Simulation summary

CaPdVO5 (P-1), at 300 K by r2SCAN → cubic anharmonic force as a percentage of the harmonic force at classical thermal displacements 16, 100 × τ_4ph⁻¹/τ_total⁻¹ for heat-carrying modes 14, percentage contribution of tunneling to thermal conductivity 14
KS2Sm (R-3m, #166), at T = 600 K by r2SCAN+rVV10 → cubic anharmonic force as a percentage of the harmonic force at classical thermal displacements 29, 100 × τ_4ph⁻¹/τ_total⁻¹ for heat-carrying modes 13, percentage contribution of tunneling to thermal conductivity 5
a-HfO2–crystalline TaC interface, with 7 interfacial O atoms per nm² by r2SCAN with HSE06 band edges (remark: a learned potential made the glass; doubtful) → Schottky barrier Φp 3.864 eV
AgAuTa, slab model of the (110) surface, thickness ~8 Å, Cu replacing the outermost Ag atoms by r2SCAN → theoretical energy gap 0.00 eV